DFT results

[PET-OMat-S (machine-learned potential)] LaCuP (Cmcm): mean atomic volume = 20.1 Å^3/atom
[HSE06] AgCd2AlTe4 (I-42m), at 1.5 GPa (remark: without LO-TO splitting): highest optical phonon frequency at Γ = 316 1/cm